First-principles data

Hf2CuBi [P21/m] by r2SCAN => average interband contribution to Im(ε) in the 800–2500 nm range 23